Computed values

Ti2W2Rh (space group I4/mmm)
functional: DFT (r2SCAN)
elastic constant (C11): 390 GPa
elastic constant (C12): 155 GPa
elastic constant (C13): 144 GPa
elastic constant (C33): 374 GPa
elastic constant (C44): 94.9 GPa
elastic constant (C66): 102 GPa